Computed values

## Ag5Al4 (C2/m)
DFT-r2SCAN results
bulk modulus: 102 GPa

## Ta4BS5 (C2/m)
DFT-r2SCAN results
bulk modulus: 93 GPa

## niobium gallium carbide Nb3GaC (Cmcm, no. 63)
DFT-r2SCAN results
bulk modulus: 209 GPa

## CaPtBi intermetallic (Pnma, no. 62)
DFT-r2SCAN results
bulk modulus: 78 GPa

## MgGa2 intermetallic (P6/mmm, no. 191)
DFT-r2SCAN results
bulk modulus: 59 GPa

## lithium lanthanum rhodium arsenide LiLaRh2As2 (P-3m1, no. 164)
DFT-r2SCAN results
bulk modulus: 115 GPa

## ZrHfCN (P4/mmm, no. 123)
DFT-PBEsol results
bulk modulus: 263 GPa

## Sn2SbAs3 (Imm2)
r²SCAN+rVV10 results
bulk modulus: 58 GPa